Ti3CoPd2 (P4/mmm) by DFT (r2SCAN) (remark: doubtful: it relaxed to a cell whose proportions differ from the given one's by over 8%) => conventional cell volume (Z = 1) 89.29 Å³, volume per atom 14.88 Å³
orthorhombic N2 Sc2 Zr1 (Immm) by DFT-PBEsol => volume of the conventional unit cell (10 atoms) 138.5 Å³
Mo2SiGe (Cmmm) by DFT-PBEsol => volume of the conventional unit cell 117.5 Å³, number of formula units Z 2
GaInP2 (P-4m2) by PET-OMAD-S (machine-learned potential) => conventional cell volume 181.4 Å³, number of formula units Z 2
Ba2InSbO6 (Fm-3m) by DFT (r2SCAN) => cell volume V 570.0 Å³, number of atoms in the cell 40
tetragonal Al3 Ni1 Rh2 (P4/mmm) by optB88-vdW => conventional cell volume 79.67 Å³, number of formula units Z 1, volume per atom 13.28 Å³
trigonal Al5 In3 P8 (P3m1) by PET-MAD-S 1.6 (machine-learned potential) => volume of the conventional unit cell 358.8 Å³, number of formula units Z 1
cubic K1 N2 P1 (Fd-3m) by DFT (r2SCAN) => unit-cell volume (32 atoms) 405.6 Å³
UAl3 (I4/mmm) by DFT (r2SCAN) => conventional cell volume (Z = 2) 158.2 Å³
hexagonal rubidium(I) oxide (P63/mmc) by DFT-PBEsol => unit cell volume 215.9 Å³, number of formula units Z 2
tetragonal potassium trifluoroferrate(II) (I4/mcm) by vdW-DF-C09 => unit-cell volume 269.9 Å³, number of atoms in the cell 20
cubic K3ScF6 (Fm-3m) by hybrid DFT (HSE06) => cell volume V (Z = 4) 736.2 Å³
tetragonal Fe1 Mn2 Pd1 Ti4 (I-4m2) by DFT-PBEsol => unit-cell volume (Z = 4) 422.9 Å³
GaGeTe3 (P-31m) by r2SCAN+rVV10 => conventional cell volume 299.7 Å³, number of atoms in the cell 10
orthorhombic N1 Zr2 (Pnnm) by MS-PBEl => volume of the unit cell 96.97 Å³, number of formula units Z 2
GaAl2P3 (C222) by GFN1-xTB (tight binding) => cell volume V (Z = 4) 522.1 Å³
Cu3PS4 (Pmn21) by hybrid DFT (HSE06) => unit-cell volume 281.6 Å³, number of atoms in the cell 16
trigonal S7 Se1 Sn2 Zr2 (P3m1) by PBE+D3(BJ) => cell volume V (12 atoms) 272.2 Å³
triclinic Ge1 O2 Si2 (P1) by DFT (r2SCAN) => cell volume (Z = 14) 1172 Å³, volume per atom 16.74 Å³
Ba2CuNi3P8 (P-4m2) by DFT (r2SCAN) => cell volume 249.1 Å³, number of atoms in the cell 14
orthorhombic Ir1 Mn1 Sc1 (Imma) by PET-OMat-S (machine-learned potential) (remark: doubtful: it relaxed to a cell whose proportions differ from the given one's by over 8%) => volume of the unit cell 190.3 Å³, number of formula units Z 4
moganite (silicon(IV) oxide) by non-SCC DFTB (tight binding) => cell volume (Z = 12) 451.8 Å³
orthorhombic Cd1 Cs2 Ge3 S8 (P212121) by optB88-vdW => conventional cell volume 1585 Å³, number of atoms in the cell 56
orthorhombic Ge1 Ni3 Ru1 Si1 (Pmn21) by DFT (r2SCAN) => conventional cell volume 141.6 Å³, number of atoms in the cell 12